Compound; Space group; System; Functional; Result
HfTaFe4; P-3m1; -; r2SCAN+rVV10; "maximum local moment m_max 2.55 Bohr magnetons; saturation magnetization 1.10 T; abs((N_↑ − N_↓)/(N_↑ + N_↓)) at E_F 32 %; E(lowest non-FM order) − E(FM) 19 meV per magnetic atom"
monoclinic Al2O3(100) covered by TaB2(10-11); -; -; r2SCAN+rVV10; "minimum distance across the interface d_min 2.52 Å; interface dipole potential 0.85 eV"
monoclinic ordered Cd0.5Zn0.5Sn0.5Ge0.5O2; Pm, #6; +4.5% shear deformation between [010] and [001]; r2SCAN+D3(BJ); lowest optical phonon frequency at Γ (imaginary shown as negative) 58.97 cm⁻¹
monoclinic BaCuScSe3; P2_1/m, #11; -; HSE06; computed bandgap 1.24 eV